First-principles data

Within r2SCAN with HSE06 band edges, a gold/Cd2SeTe (110) stack (remark: this method failed a lab check: a barrier's change between two contacts on one III–V crystal; this method failed a lab check: a barrier's change between two nitrides or other such compounds on Si or Ge) is found to have a Φ_Bn of 0.148 eV and a Φ_Bp of 0.949 eV.
nickel (001) deposited on brookite-type titanium dioxide (001) was studied in r2SCAN+rVV10 with HSE06 band edges, where its Φ_Bn equals 0.67 eV. In the lab, Ni on TiO2 (rutile) shows a Schottky barrier for electrons of 1.1 eV (film, 298 K, effective barrier, thermally grown oxide on Ti, current-voltage).
ScIr on SiGe(110) was studied in r2SCAN with HSE06 band edges (remark: this method failed its lab check), where its Φ_Bn equals 0.58 eV and its Φ_Bp equals 0.45 eV.
Within r2SCAN+rVV10 with HSE06 band edges, LaRh2 (111)/hexagonal molybdenum disulfide (0001) (remark: this method failed a lab check: a barrier's change between two metals on one substrate) is found to have a Φ_Bn of 0.476 eV and a Φ_Bp of 0.970 eV.
Within r2SCAN with HSE06 band edges, a TiRh3/4H-SiC (000-1) stack (remark: this method failed its lab check) is found to have a Φ_Bn of 1.83 eV and a Φ_Bp of 1.31 eV.
As in place of Si at the interface of Ti5Si3(0001) on Si(111) (1.95×10¹⁴ per cm²) was studied in HSE06 (remark: another sort of site lies lower; an idealized interface; the same calculation in r2SCAN failed its lab check), where its electron Schottky barrier height equals 0.64 eV and its Schottky barrier height to p-type material, φ_Bp equals 0.52 eV.
P63/mmc Ti2GaN(0001) on P-3m1 ZrS2(0001) was studied in r2SCAN+rVV10 with HSE06 band edges (remark: this method failed a lab check: a barrier's change between two metals on one substrate), where its Φ_Bn equals 0.188 eV and its Φ_Bp equals 1.48 eV.
a ZrPt3/6H-SiC (0001) stack was studied in r2SCAN with HSE06 band edges (remark: this method failed its lab check), where its Φ_Bn equals 1.73 eV and its Φ_Bp equals 1.18 eV.
Within r2SCAN+rVV10 with HSE06 band edges, tetragonal yttrium disilicide (001)/cadmium telluride (110) (remark: this method failed a lab check: a barrier's change between two metals on one substrate) is found to have a Φ_Bn of 0.419 eV and a Φ_Bp of 0.872 eV.
Within r2SCAN+rVV10 with HSE06 band edges, magnesium (0001) deposited on Sr-terminated strontium hafnate (010) is found to have a Φ_Bn of 1.64 eV.
Within r2SCAN+rVV10 with HSE06 band edges, silver (001) deposited on Sn-terminated strontium stannate (010) is found to have a Φ_Bn of 1.02 eV.
Within r2SCAN+rVV10 with HSE06 band edges, LaRu2 (110)/trigonal silicon nitride (10-10) (remark: this method failed a lab check: a barrier's change between two metals on one substrate) is found to have a Φ_Bn of 3.80 eV and a Φ_Bp of 2.34 eV.
Zr5Si3 on GaP(110) was studied in r2SCAN with HSE06 band edges (remark: this method failed a lab check: a barrier's change between two contacts on one III–V crystal; this method failed a lab check: a barrier's change between two nitrides or other such compounds on Si or Ge), where its Φ_Bn equals 1.08 eV and its Φ_Bp equals 1.15 eV.
magnesium (0001)/copper aluminum ditelluride (110) was studied in r2SCAN+rVV10 with HSE06 band edges (remark: this method failed a lab check: a barrier's change between two metals on one substrate), where its Φ_Bn equals 1.16 eV and its Φ_Bp equals 0.95 eV.
a TaNi2/SiGe (001) stack was studied in r2SCAN with HSE06 band edges (remark: this method failed its lab check), where its Φ_Bn equals 0.71 eV and its Φ_Bp equals 0.33 eV.
Fm-3m Ag(111) on Fm-3m K2S(111) was studied in r2SCAN+rVV10 with HSE06 band edges (remark: this method failed a lab check: a barrier's change between two metals on one substrate), where its Φ_Bn equals 2.33 eV and its Φ_Bp equals 1.03 eV.